Calculated properties

crystal; symmetry; theory; remark; result
TiPtCuAl3; Amm2; DFT-PBEsol; -; "volume of the conventional unit cell 172.3 Å³; number of atoms in the cell 12"
LiRuSb2O6; R3; DFT (LDA); doubtful: it relaxed to a cell whose proportions differ from the given one's by over 8%; "volume of the conventional unit cell (hexagonal axes) 349.6 Å³; number of formula units Z 3; volume per atom 11.65 Å³"
Hf2Ag7Au; Amm2; DFT (r2SCAN); -; "volume of the conventional unit cell (Z = 2) 363.2 Å³; volume per atom 18.16 Å³"
ZnMoO4; P2/c; r2SCANh; -; "volume of the conventional unit cell 130.0 Å³; number of atoms in the cell 12; volume per atom 10.83 Å³"
Sr(NO3)2; Pa-3; AM05; -; "volume of the conventional unit cell 484.2 Å³; number of atoms in the cell 36"
PaPd2Ga; Pnma; DFT (r2SCAN); -; "volume of the conventional unit cell 296.3 Å³; number of atoms in the cell 16"
RbSn2Br5; I4/mcm; DFT (r2SCAN); -; volume of the conventional unit cell (Z = 4) 1084 Å³
MnV2O4; P1; r2SCAN+U; -; volume of the conventional unit cell (56 atoms) 622.2 Å³
CsRbBeSiTe4; C2; r2SCAN+rVV10; -; volume of the conventional unit cell (Z = 2) 583.5 Å³
Fe2MnSi; Fm-3m; DFT-PBE; -; "volume of the conventional unit cell 174.7 Å³; number of formula units Z 4; volume per atom 10.92 Å³"
HfPt3S8; P-3m1; r2SCAN+rVV10; -; volume of the conventional unit cell (Z = 1) 235.1 Å³
Y2ScRh3; P4/mmm; PET-MAD-S 1.6 (machine-learned potential); -; volume of the conventional unit cell (6 atoms) 112.5 Å³
LaScAg2Cd2Sb4; P3m1; DFT (r2SCAN); -; "volume of the conventional unit cell 539.8 Å³; number of formula units Z 2"
CuAl3As2Se2; P-4m2; DFT (r2SCAN); -; "volume of the conventional unit cell (8 atoms) 177.8 Å³; volume per atom 22.23 Å³"
TiMnSb; P4/nmm; hybrid DFT (HSE06); -; "volume of the conventional unit cell 101.3 Å³; number of formula units Z 2"
TaW2Mo; F-43m; vdW-DF; -; "volume of the conventional unit cell 270.0 Å³; number of atoms in the cell 16"
InHfZn; I4mm; r2SCAN+rVV10; -; volume of the conventional unit cell (6 atoms) 114.1 Å³
Ti3TeS8; R-3m; r2SCAN+rVV10; -; "volume of the conventional unit cell (hexagonal axes) 765.4 Å³; number of formula units Z 3"
MgHg4STe4; Cm; PET-MAD-S 1.6 (machine-learned potential); -; "volume of the conventional unit cell 665.1 Å³; number of atoms in the cell 20"
Rb4Y2ZnHfO8; Cmce; r2SCAN+rVV10; -; "volume of the conventional unit cell (Z = 4) 1007 Å³; volume per atom 15.74 Å³"
Co2VSi; Fm-3m; DFT (r2SCAN); -; volume of the conventional unit cell (16 atoms) 178.2 Å³
wurtzite InN; P6_3mc; rVV10; -; volume of the conventional unit cell (Z = 2) 65.49 Å³
ZrRuN2; P-3m1; SevenNet-l3i5 (machine-learned potential); -; volume of the conventional unit cell (4 atoms) 46.73 Å³
Sc2AlB2; Cmmm; DFT (r2SCAN); -; "volume of the conventional unit cell 134.8 Å³; number of formula units Z 2"